DFT results

formula; space group; case; functional; result
K2SnF4; Fdd2; -; r2SCAN; "closest Sn–F contact distance 2.10 angstrom; closest K–F contact distance 2.59 angstrom"
SnP2S6; R3; at 300 K; r²SCAN+rVV10; "upper cut-off frequency enclosing 50% of the integrated spectral thermal conductivity κ(ω) for 100 nm grains 53 cm-1; upper cut-off frequency enclosing 90% of the integrated spectral thermal conductivity κ(ω) for 100 nm grains 95 cm-1"